Simulation summary

According to DFT-HSE06, Sc2AuIn (space group P4/mmm) (at a pressure of 1 GPa) (remark: doubtful) has an average electron speed at the Fermi level of 6.152 10⁵ m/s.
According to WC, L12 Ni3Mn (at the lattice parameters of Ni3Pd) (remark: doubtful) has an average electron speed at the Fermi level of 2.293 10⁵ m/s.
According to DFT-HSE06, Sr2CuAl (space group R3m) (remark: doubtful) has an average electron speed at the Fermi level of 3.848 10⁵ m/s.
At the DFT-HSE06 level, NbAgGa2 (space group P4/mmm) (remark: doubtful) shows an average electron speed at the Fermi level of 7.404 10⁵ m/s.
According to WC, HfTiMoAu (space group P4mm) has an average electron speed at the Fermi level of 3.811 10⁵ m/s.
According to DFT-r2SCAN, Pt3Cu (space group Cmmm) (remark: doubtful) has an average electron speed at the Fermi level of 4.997 10⁵ m/s.
According to rMS-RPBEl, MoGeO2 (space group R-3m) (ε_[11-20] = -2%, uniaxial) has an average electron speed at the Fermi level of 6.238 10⁵ m/s.
At the MS-PBEl level, Y2RhNi (space group P4/mmm) shows an average electron speed at the Fermi level of 4.969 10⁵ m/s.
According to DFT-HSE06, Ca2PdIn (space group P4/mmm) (remark: doubtful) has an average electron speed at the Fermi level of 7.481 10⁵ m/s.
According to MN12-SX, SrZrPd2 (space group P4/mmm) (remark: doubtful) has an average electron speed at the Fermi level of 5.010 10⁵ m/s.
At the DFT-PBEsol level, MgZr2Ga (space group P4/mmm) (remark: doubtful) shows an average electron speed at the Fermi level of 3.436 10⁵ m/s and an intraband plasma energy for polarisation parallel to the c axis of 3.135 eV.
At the DFT-HSE06 level, AgAu2Sb (space group Pmmm) (remark: doubtful) shows an average electron speed at the Fermi level of 13.53 10⁵ m/s.